* BaSr15 (P4/mmm): r²SCAN average QTAIM atomic volume of Ba 51.8 Å^3, average QTAIM atomic volume of Sr 58.3 Å^3
* tetragonal CeMnAsO (P4/nmm, #129): r²SCAN average QTAIM atomic volume of Ce 19.0 Å^3, average QTAIM atomic volume of Mn 13.7 Å^3, average QTAIM atomic volume of As 28.4 Å^3, average QTAIM atomic volume of O 13.0 Å^3
* monoclinic ordered In0.5Ga0.5 (P21/m, #11): r²SCAN average QTAIM atomic volume of In 24.2 Å^3, average QTAIM atomic volume of Ga 20.7 Å^3
* tetragonal YMgPd4Ga2 (P4/mmm, #123): r²SCAN average QTAIM atomic volume of Y 13.3 Å^3, average QTAIM atomic volume of Mg 5.3 Å^3, average QTAIM atomic volume of Pd 20.5 Å^3, average QTAIM atomic volume of Ga 15.2 Å^3